formula  symmetry  system  functional  remark  result  measured
Ru2USi2  I4/mmm  -  PBEsol+SOC  not the ground state  near-Fermi-level density of states (DOS, window half-width ≈ 0.4 eV) 1.283 states/eV per atom; maximum local spin moment 0.734 μB; max. abs. orbital moment on a single atom 1.551 μB  ordered moment 0.03 μB (CeCu2Si2 type, for U)
PtZn3  C2/m  neutral Pt-on-Zn antisite (site 3 of 3), 32-atom cell  HSE06  -  near-Fermi-level density of states (DOS, window half-width ≈ 0.4 eV) 0.264 states/eV per atom  -
SnNbTi2S8  P2/m  on the lattice of Hf2NbSnS8  HSE06+D3(BJ)  -  near-Fermi-level density of states (DOS, window half-width ≈ 0.4 eV) 0.246 states/eV per atom  -
PtMoHf2  P4/mmm  neutral platinum vacancy, 32-atom cell  r²SCAN  -  near-Fermi-level density of states (DOS, window half-width ≈ 0.4 eV) 0.668 states/eV per atom  -
V2SiGeO4  R-3m  1 + 1 superlattice  BEEF-vdW  -  near-Fermi-level density of states (DOS, window half-width ≈ 0.4 eV) 0.617 states/eV per atom  -
Zr3Hf2C2N3  Cm  neutral nitrogen vacancy (site 2 of 3), 30-atom cell  r2SCAN-L  -  near-Fermi-level density of states (DOS, window half-width ≈ 0.4 eV) 0.275 states/eV per atom  -
GaNi2Mn  P4/mmm  -  PBEsol  not the ground state  near-Fermi-level density of states (DOS, window half-width ≈ 0.4 eV) 0.693 states/eV per atom; maximum local spin moment 3.259 μB  GaNi2Mn (L2_1, Fm-3m): ordered moment 2.74 μB (for Mn, extrapolated to 0 K, polarised neutron scattering)
Ni2CuPt3Nb6  C2/m  at 20 GPa  r2SCAN+SOC  -  near-Fermi-level density of states (DOS, window half-width ≈ 0.4 eV) 0.573 states/eV per atom  -